DFT results

| formula | symmetry | system | functional | remark | result |
|---|---|---|---|---|---|
| tetragonal La2CuAu3Ga4 | P-4m2, no. 115 | - | r²SCAN | - | calculated density 9.91 g/cm3 |
| Ti2VCN2 | Immm | - | derived from PBEsol and from the RPA on formation and cohesion (on r²SCAN's orbitals) | - | abs(ΔEf(RPA) − ΔEf(DFT)) 0.09 eV per atom |
| β-MgMoO4 | - | Cl-on-O substitution (Cl_O), Wyckoff 8j, x = 0.14, y = 0.36, z = 0.61 | r²SCAN with HSE06 band edges | - | ZPL energy for hole capture by the 0 charge state 3.34 eV; lattice relaxation energy for hole capture by the 0 charge state 0.87 eV; avg. phonon energy (h⁺ capture at q = 0) 81 meV; lower bound on the electron–phonon coupling strength (Huang–Rhys S) for hole capture at defect charge 0 10.7; classical hole capture barrier from the configuration coordinate diagram (initial charge 0) 1.76 eV; luminescence band maximum for radiative capture of a hole by the defect with charge 0 2.47 eV |
| cinnabar-type HgSe | - | CB electrons | r²SCAN + spin-orbit coupling | The undoped crystal's own electrons and holes change the coefficient by 10 μV/K or more up to 10¹⁸ per cm³ at 900 K, and the second set's often at heavier doping and lower temperature too. Those values hang on the gap, and on giving electrons and holes the same relaxation time. r2SCAN usually makes a gap too narrow. HSE06 gives these bands a gap of 1.40 eV | maximum power factor divided by relaxation time at room temperature with a Seebeck coefficient magnitude of at least 100 μV/K 3.6 ×10¹⁰ W/(m K² s); maximum power factor divided by relaxation time at 600 K with a Seebeck coefficient magnitude of at least 100 μV/K 9.5 ×10¹⁰ W/(m K² s) |
| tetragonal Hf3Fe2Rh | P4/mmm, no. 123 | - | r²SCAN + spin-orbit coupling | - | μ₀M_spin 0.12 T |
| monoclinic In2Ga2S3Se | Cm, no. 8 | - | r²SCAN | - | hole eff. mass (directional harmonic avg.) 0.377 mₑ |
| tetragonal Ba2Zn3As2O2 | I4/mmm, no. 139 | - | r²SCAN | - | mean atomic volume 19.2 Å³ per atom |
| Li2YRhO4 | P2/m | on the lattice of Li2ScRhO4 | HSE06 | - | theoretical Eg 3.16 eV |
| ZrVSi/InAlP2 (001) | - | - | r²SCAN with HSE06 band edges | this method failed its lab check | Ec − EF at the interface 0.93 eV; EF − Ev at the interface 1.30 eV |
| KBaP | F-43m | +1.2% biaxial strain in the (110) plane | QSGW | - | theoretical smallest valence-to-conduction band gap at the same k-point 2.529 eV |
| orthorhombic YCuAl3 | Pnma, no. 62 | - | r²SCAN | - | CIELAB lightness L* 82; CIELAB red-green coordinate a* 0.00; CIELAB yellow-blue coordinate b* 0.00; colour coordinate C* (CIELAB) 0.00 |
| rhombohedral Ba2MoN2 | R-3, no. 148 | - | r²SCAN | - | largest atomic magnetic moment 0.02 Bohr magnetons; magnetization 0.00 T; magnitude of the spin polarisation P at the Fermi energy 0.00 % |
| orthorhombic Mg2Zn3SSe4 | Imm2, no. 44 | (1 0 0) facet, film 8.0 angstroms in thickness | LDA | - | surface ionisation energy 6.12 eV |
| monoclinic Na2DyTmSe4 | P2/m, no. 10 | - | r²SCAN+rVV10 | - | mean atomic volume 24.7 Å³ per atom |
| monoclinic W3Se3S2Te | Cm, no. 8 | [100], [010] shear strain component = +6.75% | r²SCANh | - | strong-absorption edge at α = 10 × 10⁴ cm⁻¹ 2.352 eV; reflectance R at λ = 589 nm 36.35 %; refractive index at 589 nm 4.037; extinction coefficient k at 589 nm 0.032; refractive index at 193 nm 2.337; extinction coefficient k at 193 nm 2.422 |
| Sr2MnRh3Ge4 | P-4m2 | - | r²SCAN | - | theoretical Eg 0.00 eV |
| rhombohedral Rb3Ru2O8 | R-3m, no. 166 | - | HSE06 | - | theoretical direct band gap 0.21 eV |
| ZrSi2(010)/Si(001) interface with Al substituted for Si | - | 2D concentration of 1.69×10¹⁴ atoms per cm² | HSE06 | the contact is strongly strained; an idealized interface; the same calculation in r2SCAN failed its lab check | energy difference ΔE for Si-site substitution in bulk-like Si, measured from the main interface site 1.42 eV; E(Si site, 3rd atomic layer of Si) − E(main interface site) 0.72 eV; relative energy (Si site in the 2nd atomic layer of ZrSi2 vs. main interface site) 0.00 eV; dopant energy on the Si sublattice deep inside ZrSi2, relative to the primary interface site -0.04 eV |
| trigonal MgHg2ZnTe4 | P3m1, no. 156 | - | RS-DDH | - | theoretical smallest valence-to-conduction band gap at the same k-point 0.750 eV |
| L10 MnPt (101)/palmierite-type Sr3V2O8 (0001) stack | - | - | r²SCAN+rVV10 | - | shortest interatomic distance across the interface 2.25 Å; interface dipole 3.89 eV |
| trigonal CrSnSbO6 | P-31c, no. 163 | - | r²SCAN+U | - | single-crystal elastic constant C11 377 GPa; single-crystal elastic constant C12 147 GPa; single-crystal elastic constant C13 149 GPa; single-crystal elastic constant C33 269 GPa; single-crystal elastic constant C44 135 GPa; single-crystal elastic constant C15 -3.2 GPa |
| LiGa(BO3)(OH)·H2O | Cc | - | r²SCAN+rVV10 | - | ratio of bulk modulus to shear modulus 1.90; longitudinal speed of sound 5.24 km s⁻¹; shear sound velocity 2.91 km s⁻¹; average sound velocity 3.24 km s⁻¹; Debye temperature TD 440 K; theoretical minimum κL 1.3 W/mK |
| L21 Au2TiIn | - | - | r²SCAN | - | indium 5p occupation number per atom 2.7; centroid of the occupied In 5p PDOS (EF = 0) -3.97 eV |
| KBiP2Se6 | P21 | - | r²SCAN+rVV10 and r²SCAN | - | single-crystal elastic constant C44 17.4 GPa; single-crystal elastic constant C55 13.0 GPa; single-crystal elastic constant C66 10.6 GPa; single-crystal elastic constant C15 1.1 GPa; single-crystal elastic constant C25 0.6 GPa; single-crystal elastic constant C35 2.7 GPa |
| tetragonal Pb6(BAs4O16)(AsO4) | P-4, no. 81 | - | HSE06 | - | theoretical direct band gap 4.54 eV; theoretical E_gap with SO coupling 4.20 eV; theoretical minimum direct band gap with spin-orbit coupling 4.28 eV |
| (H3O)ReO4 | P-1 | - | HSE06 | - | theoretical direct band gap 5.62 eV; theoretical E_gap with SO coupling 5.57 eV; theoretical minimum direct band gap with spin-orbit coupling 5.59 eV |
| monoclinic Ba6Te3SeS2 | C2/m, no. 12 | K-on-Ba substitution (K_Ba), lattice site 8j, frac. coords. 0.25 0.33 0.73, grown under conditions where the defect forms most readily | r²SCAN+rVV10 with HSE06 band edges | further charges may be stable | formation energy with the Fermi level at midgap 0.01 eV |
| Y10PtAl3 | P63/mmc | - | r²SCAN | - | Fermi-level density of states g(EF) in the presence of SOC 0.78 per eV per atom; cohesive energy per atom with spin-orbit coupling (SOC) 4.49 eV per atom |
| CaGaGe | Pnma | - | r²SCAN | - | imaginary part of the interband dielectric function at 3 eV 20; imaginary part of the interband dielectric function at 5 eV 5.7 |
| Mg2SnSiAs4 | I-4 | (110) surface, ending in MgSiAs2 over As, from the bulk band edges | r²SCAN+rVV10 | - | surface ionisation energy 5.49 eV |
| trigonal RbNaNpBr6 | P-31c, no. 163 | - | r²SCAN+rVV10 | - | local magnetic moment on Np 2.97 Bohr magnetons |
| tetragonal LiCa2NSe | P4/mmm, no. 123 | - | PBEsol | - | bulk elastic modulus 64 GPa |